Simulation summary

Cu3FeGaRh3O9 in P3m1, #156 / r²SCAN+U / net magnetisation per magnetic atom with non-collinear spins allowed: 0.00 μ_B